First-principles data

MgPd2Cd2 in I4/mmm by DFT (r2SCAN) → total magnetic moment per formula unit 0.00 μB
BaTa2O6 in Pbam by DFT-PBE → total magnetic moment 0.00 μB/formula unit
K3NaOsO6 in R-3c by DFT (r2SCAN) → magnetic moment 0.00 μB/formula unit
Mg2SeS in P-4m2 by r2SCAN+rVV10 → total magnetic moment per formula unit 0.00 μB
Sr4Re6O19 in Pn-3 by DFT (r2SCAN) (remark: the magnetic order is undecided) → total magnetic moment 0.00 μB per formula unit
NaLiZn2Sb2 in I-42d by DFT (r2SCAN) → net moment 0.00 μB per formula unit
Pt5Ni3 in Cmmm by DFT-PBEsol → net moment per formula unit 2.89 μB
Cs3Na2LaBr9 in P-3m1 by r2SCAN+rVV10 → total spin moment 1.00 μB/formula unit
ThRuC6 in P6/mmm by r2SCAN+rVV10 (remark: the magnetic order is undecided) → magnetic moment 0.60 μB per formula unit
UCoAs2 in P4/nmm by DFT (r2SCAN) (remark: the magnetic order is undecided) → magnetic moment 0.58 μB/formula unit
TaBO4 in I41/amd by hybrid DFT (HSE06) → magnetic moment 0.00 μB per formula unit
AgIn4AlSe8 in P-42m by r2SCAN+rVV10 → net magnetic moment per formula unit 0.00 μB
LiClO4 in Pnma by DFT (r2SCAN) → net moment 0.00 μB per formula unit
FeCo4Ga5 in P4/mmm by DFT (r2SCAN) (remark: other calculations of this phase find no net moment) → total spin moment per formula unit 2.01 μB
ZrMo2O6 in Pbcn by DFT (r2SCAN) → total magnetic moment 0.00 μB/formula unit
MnP-type CoP by optB88-vdW → magnetic moment 0.00 μB per formula unit